According to r2SCAN meta-GGA, Co7Fe in No. 65 has a cell volume V (16 atoms) of 174.9 Å³.

At the DFT (PBE) level, Sn5V3Ti3 in No. 194 shows a unit-cell volume of 413.2 Å³ and a number of atoms in the cell of 22.